Calculated properties

Ba2BiInS5 in Cmc21 | r²SCAN | volume of the unit cell: 999.0 Å³ | number of formula units Z: 4 | volume per atom: 27.75 Å³
Cd2Pb2S5Sn in R3m | r²SCAN | volume of the unit cell (hexagonal axes): 707.5 Å³ | number of formula units Z: 3 | volume per atom: 23.58 Å³
CaHg2Te5Zn2 in R3m | PET-MAD-S 1.6 (machine-learned potential) | volume of the unit cell (hexagonal axes): 1022 Å³ | number of atoms in the cell: 30
ordered Ge0.5Si0.5 in P21 | r²SCAN | volume of the unit cell: 683.5 Å³ | number of atoms in the cell: 32
rubidium periodate in I41/amd | r²SCAN | volume of the unit cell (24 atoms): 528.2 Å³
Nb6Mo3Ru in P21/m | r²SCAN+rVV10 | volume of the unit cell: 332.0 Å³ | number of formula units Z: 2
ScZn2Ga2 in I4/mmm | r²SCAN | volume of the unit cell (10 atoms): 168.1 Å³
Nb2PbS4Sn in P-3m1 | r²SCAN+rVV10 | volume of the unit cell (8 atoms): 170.2 Å³ | volume per atom: 21.28 Å³
zirconium silicate in P312 | MACE-MPA-0+D3(BJ) (machine-learned potential) | volume of the unit cell (Z = 2): 286.0 Å³
Pb2SSe2Sn2Te in P4/mmm | r²SCAN | volume of the unit cell: 699.8 Å³ | number of formula units Z: 3 | volume per atom: 29.16 Å³
AsBi2Ca4SbZn2 in Cm | PBEsol | volume of the unit cell: 532.5 Å³ | number of formula units Z: 2
CdMgO8Si2Zn2 in Pm | SevenNet-0+D3(BJ) (machine-learned potential) | volume of the unit cell: 133.7 Å³ | number of formula units Z: 1